Calculations on ilmenite NaBiO3 [R-3] (temperature: 300, mass of: Na, mass: 112.0) with Boltzmann equation in r2SCAN, with Na's mass set to 112 yield an average lattice thermal conductivity at 300 K (BTE, r2SCAN) with the atomic mass of one element changed of 3.89 W m⁻¹ K⁻¹, a lattice thermal conductivity along the most conductive direction at 300 K (BTE, r2SCAN, atomic mass of one element changed) of 4.71 W m⁻¹ K⁻¹, a minimum over directions of the lattice thermal conductivity κ$_{l}$ at 300 K from r2SCAN Boltzmann transport with mass substitution on one element of 2.25 W m⁻¹ K⁻¹, a κ$_{L}$,max/κ$_{L}$,min at 300 K (r²SCAN, BTE, mass of one element modified) of 2.10, an isotopically pure average lattice thermal conductivity at 300 K (r2SCAN, BTE, one element's mass changed) of 3.89 W m⁻¹ K⁻¹ and an average frequency-normalised phonon broadening at 300 K from Boltzmann transport in r2SCAN with a modified mass for one element of 1.75 %.